Calculations on NiIr$_2$ZnGaGe$_2$ (space group P4/nmm) with r²SCAN yield a unit cell volume of 201.5 Å³ and a number of atoms in the cell of 14.

Calculations on MgNiPd$_2$ (space group P4/mmm) with HSE yield a unit cell volume of 55.98 Å³ and a number of formula units Z of 1.

Calculations on h-boron nitride with LDA yield a unit cell volume (Z = 2) of 35.13 Å³.

Calculations on CdBe5S5Se (space group P3m1) with HSEsol yield a unit cell volume (12 atoms) of 192.6 Å³ and a volume per atom of 16.05 Å³.

Calculations on CuSnSb$_2$ (space group Cmmm) with LDA yield a unit cell volume (Z = 2) of 187.0 Å³ and a volume per atom of 23.38 Å³.

With r²SCAN+D3(BJ), we obtain for 3R-molybdenum diselenide a unit cell volume (hexagonal axes, 9 atoms) of 184.1 Å³ and a volume per atom of 20.46 Å³.

With GGA-PBEsol, we obtain for NaGaP (space group C2/m) a unit cell volume of 253.7 Å³ and a number of atoms in the cell of 12.

With optB88-vdW, we obtain for GeSeH$_2$ (space group Cm) a unit cell volume (8 atoms) of 175.1 Å³ and a volume per atom of 21.89 Å³.

With r²SCAN, we obtain for BeGeN2 (space group Pna21) a unit cell volume of 147.0 Å³, a number of atoms in the cell of 16 and a volume per atom of 9.190 Å³.

With r²SCAN, we obtain for Os3O5(OH) (space group Pmn21) a unit cell volume of 198.0 Å³ and a number of formula units Z of 2.

With PBEsol, at 300 K with vibrations, on the crystal relaxed again in that, we obtain for EuB6 (space group Pm-3m) a unit cell volume of 71.19 Å³ and a number of formula units Z of 1.

With GGA-PBEsol, we obtain for ReO3-type tungsten trioxide a unit cell volume of 55.23 Å³ and a number of formula units Z of 1.

With PET-MAD-S 1.6 (machine-learned potential), we obtain for lithium hexafluoroniobate (space group C2/m) a unit cell volume of 223.9 Å³, a number of formula units Z of 2 and a volume per atom of 13.99 Å³.

With r²SCAN, we obtain for Sr$_2$In$_6$Cd (space group P$\bar{3}$m1) a unit cell volume of 251.8 Å³ and a number of formula units Z of 1.

With HSE, we obtain for titanium (space group Im$\bar{3}$m) a unit cell volume of 34.41 Å³ and a number of atoms in the cell of 2.

Calculations on rock-salt InSe (space group Fm-3m) with r²SCAN yield a unit cell volume (Z = 4) of 201.3 Å³ and a volume per atom of 25.16 Å³.